DFT results

Within WC, Cd2ZnTe3 (P3m1) is found to have a unit cell volume of 192.8 Å³ and a number of atoms in the cell of 6.
Within vdW-DF3-opt2, rhombohedral Sr3CdCl8 (R-3m, rhombohedral) is found to have a unit cell volume (hexagonal axes, 36 atoms) of 1054 Å³ and a volume per atom of 29.28 Å³.